Task: estimate the Boltzmann equation in r2SCAN, with Lu's mass set to 45 result for Cs4LuSc3O8 (#1) (temperature: 300, mass of: Lu, mass: 45.0).
Answer: average lattice thermal conductivity at 300 K (BTE, r2SCAN) with the atomic mass of one element changed 1.09 W m-1 K-1, largest eigenvalue of κ_lat (r2SCAN, phonon BTE, T = 300 K, one element's mass altered) 1.15 W m-1 K-1, r2SCAN BTE phonon thermal conductivity κ_ph in the direction of poorest heat conduction at 300 K, with one element assigned a different mass 1.04 W m-1 K-1, κ_lat anisotropy ratio (max/min) at 300 K from the r2SCAN phonon BTE with mass substitution on a single element 1.10, isotopically pure average lattice thermal conductivity at 300 K (r2SCAN, BTE, one element's mass changed) 1.09 W m-1 K-1 and r²SCAN BTE mode-averaged phonon linewidth normalized by frequency at 300 K with mass substitution on one element 7.4 %

Q: What does Boltzmann equation in r2SCAN, with Sn's mass set to 207.2 give for AlSnO(BO3) (Pnma) (temperature: 300, mass of: Sn, mass: 207.2)?
A: The average lattice thermal conductivity at 300 K (BTE, r2SCAN) with the atomic mass of one element changed is 6.95 W m-1 K-1, the largest eigenvalue of κ_lat (r2SCAN, phonon BTE, T = 300 K, one element's mass altered) is 8.91 W m-1 K-1, the r2SCAN BTE phonon thermal conductivity κ_ph in the direction of poorest heat conduction at 300 K, with one element assigned a different mass is 5.63 W m-1 K-1, the κ_lat anisotropy ratio (max/min) at 300 K from the r2SCAN phonon BTE with mass substitution on a single element is 1.58, the isotopically pure average lattice thermal conductivity at 300 K (r2SCAN, BTE, one element's mass changed) is 7.19 W m-1 K-1 and the r²SCAN BTE mode-averaged phonon linewidth normalized by frequency at 300 K with mass substitution on one element is 1.3 %.

Task: estimate the Boltzmann equation in r2SCAN, with Ba's mass set to 48 result for BaAl2Ge2O8 (#148) (temperature: 300, mass of: Ba, mass: 48.0).
Answer: average lattice thermal conductivity at 300 K (BTE, r2SCAN) with the atomic mass of one element changed 4.62 W m-1 K-1, largest eigenvalue of κ_lat (r2SCAN, phonon BTE, T = 300 K, one element's mass altered) 6.02 W m-1 K-1, r2SCAN BTE phonon thermal conductivity κ_ph in the direction of poorest heat conduction at 300 K, with one element assigned a different mass 1.83 W m-1 K-1, κ_lat anisotropy ratio (max/min) at 300 K from the r2SCAN phonon BTE with mass substitution on a single element 3.29, isotopically pure average lattice thermal conductivity at 300 K (r2SCAN, BTE, one element's mass changed) 4.65 W m-1 K-1 and r²SCAN BTE mode-averaged phonon linewidth normalized by frequency at 300 K with mass substitution on one element 2.1 %